Calculated properties

At the HISS+SOC level, Na2Ca2SbBi [P4mm, No. 99] shows a unit cell volume of 216.7 Å³ and a number of formula units Z of 1.